compound; symmetry; theory; volume of the conventional unit cell (hexagonal axes, 24 atoms) [Å³]
MnTiCl6; R-3; r²SCAN; 542.5